| Crystal | Symmetry | Theory | Result |
|---|---|---|---|
| BaGe(AsO₄)₂ | C2/m | HSE06 | cell volume V 340.1 Å³; number of atoms in the cell 24 |
| VPd2 | Immm | r²SCAN | cell volume V (6 atoms) 86.58 Å³ |
| SmAgPb | Cmc2₁ | GGA-PBEsol | cell volume V (Z = 4) 305.1 Å³ |
| ordered Mg₂In₀.₅Ga₂.₅ | P4/mmm | r²SCAN | cell volume V 192.4 Å³; number of atoms in the cell 10; volume per atom 19.24 Å³ |
| Sc₆As₂PSb₃ | C2/m | HSE06 | cell volume V (24 atoms) 537.2 Å³ |
| ordered W₀.₅Mo₀.₅Pd₂ | P4/mmm | PET-OMat-S (machine-learned potential) | cell volume V (6 atoms) 91.86 Å³ |
| LuS (lutetium monosulfide) | P6₃/mmc | MACE-MPA-0 (machine-learned potential) | cell volume V (4 atoms) 81.86 Å³ |
| WVCSi | Pmm2 | GGA-PBEsol | cell volume V (Z = 1) 49.12 Å³; volume per atom 12.28 Å³ |
| Ir3In4 | R-3m | LDA | cell volume V (hexagonal axes) 377.6 Å³; number of atoms in the cell 21 |
| HfPdIn | P63/mmc | r²SCAN | cell volume V 112.5 Å³; number of formula units Z 2; volume per atom 18.75 Å³ |
| CsAlTe2 | I4/mcm | GGA-PBEsol | cell volume V (16 atoms) 569.9 Å³; volume per atom 35.62 Å³ |
| YAl₃N₄ | I4̄2m | optB88-vdW | cell volume V 197.9 Å³; number of formula units Z 2 |
| NbGe | P63/mmc | TM | cell volume V (4 atoms) 70.98 Å³ |
| MgSnTe2 | P4/mmm | revPBE | cell volume V (4 atoms) 122.1 Å³ |
| PtNi3Si4 | P4/mmm | GGA-PBE | cell volume V 97.51 Å³; number of atoms in the cell 8 |
| LaZnSi | P6̄m2 | LDA | cell volume V (Z = 1) 64.23 Å³ |
| Ge₄SeSTe₂ | P2/m | MACE-MPA-0 (machine-learned potential) | cell volume V 193.0 Å³; number of formula units Z 1 |
| MoSi2-type AlAu2 | I4/mmm | CHGNet 0.3.0 (machine-learned potential) | cell volume V (6 atoms) 103.5 Å³ |
| Mg₂Cd₂HgTeSe₄ | C2 | GGA-PBEsol | cell volume V (20 atoms) 573.1 Å³; volume per atom 28.66 Å³ |
| K₂ClBr | R3̄m | vdW-DF2 | cell volume V (hexagonal axes) 418.2 Å³; number of formula units Z 3; volume per atom 34.85 Å³ |
| AgInSi₂AsP₃ | P1 | r²SCAN | cell volume V 170.8 Å³; number of atoms in the cell 8; volume per atom 21.35 Å³ |
| Sr₂Bi₃O₆ | Amm2 | HSE06 | cell volume V 823.2 Å³; number of formula units Z 4 |
| LaYO₃ (lanthanum yttrium oxide) | P3m1 | GGA-PBEsol | cell volume V (5 atoms) 73.13 Å³; volume per atom 14.63 Å³ |
| AlBNP | P3m1 | LDA | cell volume V 50.74 Å³; number of formula units Z 1; volume per atom 12.69 Å³ |